MgXe2F16As2 (Pbam, #55) by r²SCAN+rVV10 => specific isochoric heat capacity cv at T = 298 K 0.563 kJ/(kg K)
ZnSbF7 (Imma, #74) by r2SCAN => specific isochoric heat capacity cv at T = 298 K 0.574 kJ/(kg K)
NiEr2BaO5 (Immm, #71) by r²SCAN+U => specific isochoric heat capacity cv at T = 298 K 0.307 kJ/(kg K)
FeS2O6 (ferrous dithionate) (P-1, #2) by r²SCAN+U => specific isochoric heat capacity cv at T = 298 K 0.695 kJ/(kg K)
BaZnMnSe3 (Cmcm) by r²SCAN+rVV10 => specific isochoric heat capacity cv at T = 298 K 0.292 kJ/(kg K)
YbOCl (ytterbium oxide chloride) (R-3m, #166) by r²SCAN+rVV10 => specific isochoric heat capacity cv at T = 298 K 0.287 kJ/(kg K)
spinel Rh2MgO4 by r2SCAN => specific isochoric heat capacity cv at T = 298 K 0.432 kJ/(kg K)
CuYF5 (C2/c, #15) by r2SCAN => specific isochoric heat capacity cv at T = 298 K 0.607 kJ/(kg K)
Rb2CrF6 (Fm-3m) by r²SCAN+U => specific isochoric heat capacity cv at T = 298 K 0.571 kJ/(kg K)
OsO3F2 (osmium trioxide difluoride) (P21/c, #14) by r²SCAN+rVV10 => specific isochoric heat capacity cv at T = 298 K 0.396 kJ/(kg K)
BeCd3S4 (P-43m, #215) by r2SCAN => specific isochoric heat capacity cv at T = 298 K 0.374 kJ/(kg K)
MnSiB2O6 (R-3, #148) by r²SCAN+U => specific isochoric heat capacity cv at T = 298 K 0.710 kJ/(kg K)
Sn2CdBeAs4 (I-4, #82) by r²SCAN+rVV10 => specific isochoric heat capacity cv at T = 298 K 0.278 kJ/(kg K)
CaZn2Ti2O7 (Imm2) by r2SCAN => specific isochoric heat capacity cv at T = 298 K 0.607 kJ/(kg K)
MnCu2Te2 (F-43m, #216) by r2SCAN => specific isochoric heat capacity cv at T = 298 K 0.276 kJ/(kg K)
Sm2Be2GeO7 (P-421m) by r2SCAN => specific isochoric heat capacity cv at T = 298 K 0.409 kJ/(kg K)
Ba2VO9P2 (C2/c, #15) by r²SCAN+U => specific isochoric heat capacity cv at T = 298 K 0.452 kJ/(kg K)